r2SCAN predicts that orthorhombic TaNb5WBi [No. 25] has a density ρ of 11.66 g/cc, a formation energy with respect to competing phases of 72 meV atom⁻¹, an atomisation energy per atom of 6.28 eV/atom and a DOS at the Fermi level of 0.73 per eV per atom.
HSEsol gives Mg8Cd3InTe12 [P1] a density ρ of 4.47 g/cc and a formation energy with respect to competing phases of 45 meV atom⁻¹.